Computed values

Compound	Space group	Theory	C 2p electron count per atom (filled states)	EF-referenced center of mass of the occupied C 2p partial DOS [eV]
La2MoCrC3	Cm	r2SCAN	3.2	-3.13